Simulation summary

DFT-r2SCAN run on lanthanum magnesium iridium phosphide La2MgIr3P4 (space group P-4m2) finished: energy above hull = 50 meV/atom, cohesive energy = 5.56 eV/atom, states at Fermi level = 0.33 per eV per atom, unenhanced Sommerfeld coefficient = 7.8 mJ/(mol K²), density = 9.39 g/cm³, formation energy with spin-orbit coupling = -1.108 eV/atom
DFT-r2SCAN run on potassium americium niobium oxide K4AmNb5O15 (space group C2/m) finished: energy above hull = 0.0 meV/atom, cohesive energy = 6.06 eV/atom, states at Fermi level = 0.18 per eV per atom, unenhanced Sommerfeld coefficient = 10.8 mJ/(mol K²), density = 5.71 g/cm³, formation energy with spin-orbit coupling = -2.841 eV/atom
DFT-r2SCAN run on LiNiPa2S5 (space group Cmc21) finished: energy above hull = 42 meV/atom, cohesive energy = 5.33 eV/atom, states at Fermi level = 0.47 per eV per atom, unenhanced Sommerfeld coefficient = 9.99 mJ/(mol K²), density = 6.90 g/cm³, formation energy with spin-orbit coupling = -1.589 eV/atom
DFT-r2SCAN run on lanthanum plutonium oxide LaPu2O6 (space group Immm) finished: energy above hull = 43 meV/atom, cohesive energy = 6.51 eV/atom, states at Fermi level = 0.07 per eV per atom, unenhanced Sommerfeld coefficient = 1.62 mJ/(mol K²), density = 9.88 g/cm³, formation energy with spin-orbit coupling = -3.503 eV/atom
DFT-r2SCAN run on Pd3Au2Sn intermetallic (space group Cmmm) finished: energy above hull = 32 meV/atom, cohesive energy = 4.04 eV/atom, states at Fermi level = 0.32 per eV per atom, unenhanced Sommerfeld coefficient = 4.44 mJ/(mol K²), density = 13.8 g/cm³, formation energy with spin-orbit coupling = -0.297 eV/atom
DFT-r2SCAN run on Mg2RhP (space group Amm2) finished: energy above hull = 114 meV/atom, cohesive energy = 3.68 eV/atom, states at Fermi level = 0.26 per eV per atom, unenhanced Sommerfeld coefficient = 2.44 mJ/(mol K²), density = 4.45 g/cm³
DFT-r2SCAN run on Mg2Ni3In2 intermetallic (space group R3m) finished: energy above hull = 4 meV/atom, cohesive energy = 3.37 eV/atom, states at Fermi level = 0.33 per eV per atom, unenhanced Sommerfeld coefficient = 5.46 mJ/(mol K²), density = 6.72 g/cm³
DFT-r2SCAN run on LaMn2Pt3 intermetallic (space group P6/mmm) finished: energy above hull = 81 meV/atom, cohesive energy = 5.42 eV/atom, states at Fermi level = 0.42 per eV per atom, unenhanced Sommerfeld coefficient = 5.88 mJ/(mol K²), density = 12.45 g/cm³, formation energy with spin-orbit coupling = -0.835 eV/atom
DFT-r2SCAN run on W4Cr (space group I4/m) finished: energy above hull = 104 meV/atom, cohesive energy = 6.97 eV/atom, states at Fermi level = 0.46 per eV per atom, unenhanced Sommerfeld coefficient = 5.35 mJ/(mol K²), density = 17.33 g/cm³, formation energy with spin-orbit coupling = 0.111 eV/atom
DFT-r2SCAN run on aluminum germanide Al3Ge (space group Pm-3m) finished: energy above hull = 170 meV/atom, cohesive energy = 3.49 eV/atom, states at Fermi level = 0.36 per eV per atom, unenhanced Sommerfeld coefficient = 3.40 mJ/(mol K²), density = 3.86 g/cm³
DFT-r2SCAN run on TaMo3 intermetallic (space group Imma) finished: energy above hull = 1 meV/atom, cohesive energy = 6.35 eV/atom, states at Fermi level = 0.40 per eV per atom, unenhanced Sommerfeld coefficient = 3.76 mJ/(mol K²), density = 12.05 g/cm³, formation energy with spin-orbit coupling = -0.142 eV/atom
DFT-r2SCAN run on strontium calcium tin nitride Sr5Ca2Sn3N2 (space group Cmmm) finished: energy above hull = 14 meV/atom, cohesive energy = 3.55 eV/atom, states at Fermi level = 0.18 per eV per atom, unenhanced Sommerfeld coefficient = 5.0 mJ/(mol K²), density = 4.51 g/cm³, formation energy with spin-orbit coupling = -0.839 eV/atom